{"compound": "Ba₂PdO₃", "space_group": "Immm", "method": "DFT-r2SCAN", "formation energy [eV/atom]": -2.2}
{"compound": "Hg₆S₂Te₃Se", "space_group": "P1", "method": "r2SCAN+D3(BJ)-ATM", "formation energy [eV/atom]": -0.2}
{"compound": "Gd3CoAl3Ge2", "space_group": "P-62m", "method": "DFT-r2SCAN", "formation energy [eV/atom]": -0.7}
{"compound": "Ba₂AuS₂Br", "space_group": "R3̄m", "method": "DFT-PBEsol", "formation energy [eV/atom]": -1.6}
{"compound": "PbMg15Zn8Se16S8", "space_group": "P1", "method": "r2SCANh", "formation energy [eV/atom]": -1.3}
{"compound": "La₂Zn₄Al₃Sn", "space_group": "P4̄m2", "method": "DFT-r2SCAN", "formation energy [eV/atom]": -0.5}
{"compound": "Ba₃CuTe₂O₉", "space_group": "P3̄m1", "method": "DFT-r2SCAN", "formation energy [eV/atom]": -2.0}
{"compound": "Nb₂V₂C₃", "space_group": "C2/m", "method": "DFT-r2SCAN", "formation energy [eV/atom]": -0.7}
{"compound": "LuNi4Al", "space_group": "F-43m", "method": "r2SCAN+rVV10", "formation energy [eV/atom]": -0.5}
{"compound": "AgTe₄Se₇", "space_group": "Cm", "method": "r2SCAN+rVV10", "formation energy [eV/atom]": 0.1}
{"compound": "La₂CeBr₆", "space_group": "C2/m", "method": "r2SCAN+rVV10", "formation energy [eV/atom]": -2.0}
{"compound": "Y10CuAu", "space_group": "I4/mmm", "method": "DFT-HSE06", "formation energy [eV/atom]": -0.1}
{"compound": "YSc2Ge", "space_group": "Cmcm", "method": "DFT-r2SCAN", "formation energy [eV/atom]": -0.6}
{"compound": "RaAg₂Au₄", "space_group": "P4₂/mnm", "method": "DFT-r2SCAN", "formation energy [eV/atom]": -0.3}
{"compound": "Y₂HfO₅", "space_group": "Pnma", "method": "DFT-r2SCAN", "formation energy [eV/atom]": -3.8}
{"compound": "SrCr₂NiF₈", "space_group": "Cmmm", "method": "DFT-r2SCAN", "remark": "doubtful: it includes the strain energy of another functional's geometry", "formation energy [eV/atom]": -2.9}
{"compound": "Ca3GeO", "space_group": "Imma", "method": "DFT-HSE06", "formation energy [eV/atom]": -1.6}
{"compound": "K₂MgHg₂S₄", "space_group": "Ibam", "method": "r2SCAN+rVV10", "formation energy [eV/atom]": -1.0}
{"compound": "Sr₃Li₂Mg₂P₄", "space_group": "P3̄m1", "method": "OFR2", "formation energy [eV/atom]": -1.1}
{"compound": "SrBe4O5", "space_group": "Cmm2", "method": "DFT-r2SCAN", "formation energy [eV/atom]": -2.9}
{"compound": "Mg₂CuIn₂", "space_group": "Ibam", "method": "DFT-r2SCAN", "formation energy [eV/atom]": 0.0}
{"compound": "CoRuF₆", "space_group": "R3̄", "method": "r2SCAN+U", "formation energy [eV/atom]": -2.1}
{"compound": "La6As3TeS2", "space_group": "C2/m", "method": "r2SCAN+rVV10", "formation energy [eV/atom]": -2.1}
{"compound": "Ti₂Mg₃Al₃", "space_group": "Pmmm", "method": "mBEEF", "remark": "doubtful: it includes the strain energy of another functional's geometry", "formation energy [eV/atom]": -0.2}